* ordered InP0.2Sb0.8 (space group No. 160), -3% isotropic strain within the (0001) plane: HSE06 calculated band gap 0.00 eV